Mg2STe (space group R3m) by SevenNet-0 (machine-learned potential) -> cell volume (hexagonal axes) 340.4 Å³, number of atoms in the cell 12
intermetallic AgPt (space group #123) by revPBE -> cell volume V (2 atoms) 33.70 Å³
AgGaSe2 (silver gallium selenide) (space group #31) by GAM -> unit-cell volume 225.5 Å³, number of formula units Z 2
Al3PSb2 (space group #156) by PBEsol -> volume of the unit cell 314.1 Å³, number of atoms in the cell 12
Cu2Ni2Zn4SiGe (space group #10) by HSEsol -> cell volume V 133.9 Å³, number of atoms in the cell 10
trigonal Y2O2S by r2SCAN -> unit cell volume 82.20 Å³, number of atoms in the cell 5
SnGeSi2O8 (space group #1) by rigid-ion Morse (force field) -> conventional cell volume 199.9 Å³, number of formula units Z 1
Li7ZnSi (lithium zinc silicide) (space group #164) by PBE -> unit cell volume 281.9 Å³, number of formula units Z 2
TbNi2Si2 (space group I4/mmm) by r2SCAN -> volume of the conventional unit cell 148.2 Å³, number of formula units Z 2
B1 YAs by PBE -> cell volume 197.8 Å³, number of atoms in the cell 8
TiAl3-type Pd3In by vdW-DF -> unit-cell volume (8 atoms) 139.9 Å³
Cs2AlGaC4O12 (space group #2) by PBEsol -> volume of the conventional unit cell (20 atoms) 265.8 Å³